Calculated properties

At the PET-MAD, by thermodynamic integration level, Ti2Be17 (R-3m) shows a melting point predicted by a universal machine-learning interatomic potential of 2040 K, a latent heat of fusion (universal MLIP) of 511 kJ/mol and a ΔV/V on melting (uMLIP) of 7.0 %. As measured, Ti2Be17 (R-3m) has a melting point of 1905 K (rhombohedral).

At the PET-MAD, by thermodynamic integration level, MgAgAs-type LuPtSb shows a melting point predicted by a universal machine-learning interatomic potential of 1958 K, a latent heat of fusion (universal MLIP) of 128.7 kJ/mol and a ΔV/V on melting (uMLIP) of 4.7 %.

According to PET-MAD, by thermodynamic integration, Al4IrRh3 (I4/mmm, tetragonal) has a melting point predicted by a universal machine-learning interatomic potential of 2490 K, a latent heat of fusion (universal MLIP) of 392.8 kJ/mol and a ΔV/V on melting (uMLIP) of 11.9 %.

According to PET-MAD, by thermodynamic integration, Zr5Pb3B (P63/mcm) has a melting point predicted by a universal machine-learning interatomic potential of 2145 K, a latent heat of fusion (universal MLIP) of 376.2 kJ/mol and a ΔV/V on melting (uMLIP) of 10.8 %.

According to PET-MAD, by thermodynamic integration, Ca6Cu5Si7 (P-62m, hexagonal) has a melting point predicted by a universal machine-learning interatomic potential of 1283 K, a latent heat of fusion (universal MLIP) of 367 kJ/mol and a ΔV/V on melting (uMLIP) of 3.3 %.

According to PET-MAD, by thermodynamic integration, Ca3Cu3Si4 (Cmcm, orthorhombic) has a melting point predicted by a universal machine-learning interatomic potential of 1321 K, a latent heat of fusion (universal MLIP) of 223 kJ/mol and a ΔV/V on melting (uMLIP) of 5.4 %.

At the PET-MAD, by thermodynamic integration level, Be4Cu7Zn3 (P4/mmm, tetragonal) shows a melting point predicted by a universal machine-learning interatomic potential of 846 K, a latent heat of fusion (universal MLIP) of 143 kJ/mol and a ΔV/V on melting (uMLIP) of 3.6 %.

According to PET-OMat, by thermodynamic integration, MnRhSi (Pnma, orthorhombic) has a melting point predicted by a universal machine-learning interatomic potential of 1375 K, a latent heat of fusion (universal MLIP) of 57.9 kJ/mol and a ΔV/V on melting (uMLIP) of -0.7 %.